{"compound": "monoclinic ScInAl₂N₄", "space_group": "#10", "method": "SevenNet-l3i5 (machine-learned potential)", "conventional cell volume [Å³]": 82.47, "number of formula units Z": 1}
{"compound": "half-Heusler MnNiAs", "method": "r²SCAN", "conventional cell volume (Z = 4) [Å³]": 176.3}
{"compound": "Fe3GaGe2", "space_group": "Cmmm", "method": "r2SCAN+rVV10", "conventional cell volume (12 atoms) [Å³]": 173.1, "volume per atom [Å³]": 14.42}
{"compound": "trigonal Mg₂Zn₄S₅Te", "space_group": "#143", "method": "r²SCAN", "conventional cell volume [Å³]": 263.5, "number of formula units Z": 1}
{"compound": "monoclinic NiTi", "method": "LDA", "conventional cell volume (4 atoms) [Å³]": 51.32}
{"compound": "tetragonal Ca₂AlTaO₆", "space_group": "#123", "method": "LDA", "conventional cell volume [Å³]": 112.1, "number of atoms in the cell": 10}
{"compound": "cubic H₄NF", "space_group": "#215", "method": "SevenNet-l3i5 (machine-learned potential)", "conventional cell volume [Å³]": 37.87, "number of atoms in the cell": 6}
{"compound": "La2Pd3", "space_group": "Immm", "method": "r²SCAN", "conventional cell volume (Z = 2) [Å³]": 225.4}
{"compound": "Rb4TeO5", "space_group": "I4", "method": "r²SCAN", "conventional cell volume [Å³]": 408.2, "number of atoms in the cell": 20}
{"compound": "YPdAuAg", "space_group": "I-4m2", "method": "r²SCAN", "conventional cell volume [Å³]": 150.6, "number of formula units Z": 2}
{"compound": "C15H17F2NO2", "space_group": "P21", "method": "r2SCAN+rVV10", "conventional cell volume [Å³]": 638.6, "number of atoms in the cell": 74, "volume per atom [Å³]": 8.630}
{"compound": "orthorhombic Li₁₃Mg₃", "space_group": "#38", "method": "r2SCAN+rVV10", "conventional cell volume (Z = 2) [Å³]": 660.8, "volume per atom [Å³]": 20.65}
{"compound": "monoclinic GeTe (germanium(II) telluride)", "space_group": "#4", "method": "rVV10", "conventional cell volume [Å³]": 128.2, "number of formula units Z": 2}
{"compound": "monoclinic NaRb₂N", "space_group": "#5", "method": "MACE-MPA-0 (machine-learned potential)", "remark": "doubtful", "conventional cell volume [Å³]": 245.5, "number of formula units Z": 2}
{"compound": "rhombohedral Cu₂TeBr₆", "space_group": "#148", "method": "r2SCAN+D3(BJ)", "conventional cell volume (hexagonal axes) [Å³]": 755.6, "number of formula units Z": 3, "volume per atom [Å³]": 27.98}
{"compound": "hexagonal HfCo₅", "space_group": "#191", "method": "PBE", "conventional cell volume (6 atoms) [Å³]": 77.10}
{"compound": "tetragonal BaCe₄Y₄", "space_group": "#139", "method": "HSE06", "conventional cell volume [Å³]": 604.5, "number of atoms in the cell": 18}
{"compound": "monoclinic Li₂Mn₂GeO₅", "space_group": "#4", "method": "r²SCAN", "conventional cell volume [Å³]": 230.6, "number of atoms in the cell": 20}
{"compound": "paramontroseite vanadium(IV) oxide", "space_group": "#62", "method": "r2SCAN+U", "conventional cell volume [Å³]": 128.9, "number of formula units Z": 4, "volume per atom [Å³]": 10.74}
{"compound": "rhombohedral Cd₂HfGeO₆", "space_group": "#146", "method": "PBEsol", "conventional cell volume (hexagonal axes) [Å³]": 343.6, "number of formula units Z": 3}
{"compound": "cubic LaIrPt", "space_group": "#198", "method": "r²SCAN", "conventional cell volume [Å³]": 285.7, "number of atoms in the cell": 12}
{"compound": "Hf2Ta4Rh7GeSb5Te", "space_group": "P1", "method": "r²SCAN", "conventional cell volume [Å³]": 406.2, "number of atoms in the cell": 20}
{"compound": "alpha-quartz silicon(IV) oxide", "method": "r²SCAN", "conventional cell volume [Å³]": 113.6, "number of atoms in the cell": 9, "volume per atom [Å³]": 12.62}
{"compound": "Ti2SeS", "space_group": "P-6m2", "method": "PBEsol", "conventional cell volume [Å³]": 61.37, "number of atoms in the cell": 4}